Computed values

In2Au3As5 (#160) by MACE-MPA-0 (machine-learned potential) => volume of the conventional unit cell (hexagonal axes) 813.9 Å³, number of formula units Z 3, volume per atom 27.13 Å³
Ba4C3F (Pm-3m) by r2SCAN => unit cell volume 194.7 Å³, number of formula units Z 1, volume per atom 24.34 Å³
Ga2AlAs3 (#44) by PBEsol => unit-cell volume (12 atoms) 273.2 Å³, volume per atom 22.77 Å³
MnNi2 (#139) by MEAM (force field) (remark: not the ground state) => unit cell volume (6 atoms) 68.58 Å³, volume per atom 11.43 Å³
D022 NbAl3 (I4/mmm) by HSE06 => unit-cell volume 125.8 Å³, number of formula units Z 2, volume per atom 15.72 Å³
ZnO (#194) by vdW-DF => conventional cell volume (Z = 2) 62.17 Å³
Li4CdSn2S7 (#9) by r2SCAN => unit cell volume 1268 Å³, number of atoms in the cell 56
OsBi2 (Pnnm) by PBEsol => conventional cell volume 143.1 Å³, number of atoms in the cell 6
MnCoB (Fmmm) by r2SCAN => unit cell volume 218.6 Å³, number of formula units Z 8
TaNb2Mo8 (#12) by PBEsol => conventional cell volume 348.9 Å³, number of formula units Z 2, volume per atom 15.86 Å³
Zn3HgSSeTe2 (#42) by Stillinger-Weber (force field) => volume of the unit cell (64 atoms) 1666 Å³
PtSbSe (P213) by LDA => unit cell volume 252.6 Å³, number of formula units Z 4, volume per atom 21.05 Å³
GeS2 (P42/nmc) by vdW-DF => volume of the conventional unit cell 147.4 Å³, number of atoms in the cell 6
RbBa2BiTe (Pnma) by r²SCAN+rVV10 => cell volume (Z = 4) 902.2 Å³, volume per atom 45.11 Å³
Pb6GeO8 (#186) by r2SCAN => volume of the unit cell 631.8 Å³, number of formula units Z 2, volume per atom 21.06 Å³
K5Ag3F12 (P-1) by r2SCAN => unit cell volume (Z = 1) 331.4 Å³
LaPO (#63) by r2SCAN => unit-cell volume (12 atoms) 228.1 Å³
LiCr2InF8 (#97) by PBE => unit-cell volume 292.3 Å³, number of formula units Z 2
MgSiO3 (#155) by PBE => unit cell volume (hexagonal axes) 267.7 Å³, number of atoms in the cell 30, volume per atom 8.924 Å³
dolomite-type BaB2TiO6 by PBE => volume of the unit cell (hexagonal axes, 30 atoms) 375.0 Å³
La4N2Se3 (#58) by MACE-MPA-0+D3(BJ) (machine-learned potential) (remark: doubtful: it relaxed to a cell whose proportions differ from the given one's by over 8%) => unit cell volume (Z = 2) 445.2 Å³
ilmenite CoMnO3 by PBEsol => volume of the unit cell (hexagonal axes) 273.8 Å³, number of atoms in the cell 30, volume per atom 9.128 Å³
In2Ga3N3Bi2 (#160) by PET-MAD-S 1.6 (machine-learned potential) => conventional cell volume (hexagonal axes) 587.3 Å³, number of formula units Z 3
HfWAl (#187) by PBEsol => unit cell volume (Z = 1) 51.86 Å³
ScPd6PbGe (#174) by r2SCAN => conventional cell volume (9 atoms) 149.0 Å³, volume per atom 16.56 Å³
CoPt3 (#139) by optB86b-vdW => volume of the unit cell 115.1 Å³, number of atoms in the cell 8
Ca2Sn4Se5S (#65) by r2SCAN => volume of the conventional unit cell 639.2 Å³, number of formula units Z 2
Pt4ZnGa3Ge4 (P-43m) by r²SCAN+SOC => unit cell volume (Z = 1) 211.0 Å³, volume per atom 17.58 Å³
TaNbPt6 (Pmm2) by PBEsol => volume of the conventional unit cell 123.0 Å³, number of formula units Z 1, volume per atom 15.37 Å³
TlBi2O6 (#136) by r2SCAN => volume of the unit cell 261.9 Å³, number of formula units Z 2, volume per atom 14.55 Å³
V3SnC (#221) by r2SCAN => cell volume (5 atoms) 68.65 Å³, volume per atom 13.73 Å³
SrGe2O5 (#64) by r2SCAN => volume of the unit cell (64 atoms) 731.5 Å³